Simulation summary

Crystal & Symmetry & System & measured & Functional & Remark & Result \\
\hline
tetragonal Er$_2$Ge$_2$O$_7$ & - & N atom occupying an O lattice site, crystallographic site 8b, atomic coordinates (0.06, 0.66, 0.18) & - & r2SCAN with HSE06 band edges & 4f levels left out & transition level above valence band (+3/+2) 0.62 eV; transition level below conduction band (+3/+2) 5.15 eV; transition level above valence band (0/-1) 2.52 eV; transition level below conduction band (0/-1) 3.25 eV \\
C$_{13}$H$_{13}$N$_3$O$_3$ & P2$_1$ & - & - & r2SCAN+rVV10 & - & electrons per atom (filled shells, N 2p) 3.6; band centre from the valence band top (filled shells, N 2p) -5.35 eV \\
BaRh(PO$_4$)$_2$ & C2/m & - & - & HSE06 & - & computed least direct gap 1.22 eV \\
Cu$_3$Mo$_2$O$_{10}$ & P2$_1$/c & - & - & HSE06 & - & electronic permittivity 6.99; refractive index 2.64; birefringence 0.686; reflectance below the gap 0.204; electronic polarisability 32.9 Å³ per formula unit \\
Ti$_2$Pd$_8$P & Immm & - & - & r2SCAN & - & states at the Fermi level per eV per atom of its element (Ti 3d) 0.59; states at the Fermi level per eV per atom of its element (Pd 4d) 0.13; states at the Fermi level per eV per atom of its element (P 3p) 0.15 \\
GdHI2 & P63/mmc & - & - & r2SCAN+rVV10 & - & Curie Weiss temperature -12 K \\
wadsleyite (Mg2SiO4) & Imma & at 10 GPa & Mg2SiO4 (β, Imma) at ambient pressure: refractive index = 1.702 (polycrystal, at 589 nm, mean index, very fine-grained pseudo-isotropic sample) & HSE06+BSE & - & reflectance at 589 nm 7.089 %; refractive index at 589 nm 1.726 \\
ZnGa$_2$Se$_4$ & P-42m & - & - & r2SCAN with spin–orbit coupling & - & undoped carriers of each sign (900 K) 2.3e+15 per cm³ \\
ZrFe4B & P6/mmm & - & - & r2SCAN & - & reflectance (450 nm) 54 %; reflectance (550 nm) 57 %; reflectance (633 nm) 59 %; reflectance (650 nm) 58 % \\
L10 CuAu & - & - & - & r2SCAN & - & field gradient Vzz (Cu) -0.79 ×10²¹ V/m²; field gradient's asymmetry (Cu) 0.00; quadrupole coupling size (Cu) 4.18 MHz; highest NQR line (Cu) 2.09 MHz \\
BaYZn$_3$GaO$_7$ & P6$_3$mc & holes & - & HSE06 with spin–orbit coupling & - & Seebeck coefficient at 600 K (doping 1e+18 per cm³) 800 μV/K; Seebeck coefficient at 600 K (doping 1e+19 per cm³) 602 μV/K; Seebeck coefficient at 600 K (doping 1e+20 per cm³) 403 μV/K; Seebeck coefficient at 600 K (doping 1e+21 per cm³) 204 μV/K \\
CdBeS$_2$ & I-42d & - & - & r2SCAN & - & electron effective mass 0.30 m_e \\